| Crystal | Symmetry | Functional | Result |
|---|---|---|---|
| In3AgCa6 | P21/m, monoclinic | r2SCAN | conventional cell volume (20 atoms) 590.0 Å³; volume per atom 29.50 Å³ |
| W3GeSi5 | I4mm, tetragonal | r2SCAN | conventional cell volume 246.6 Å³; number of atoms in the cell 18 |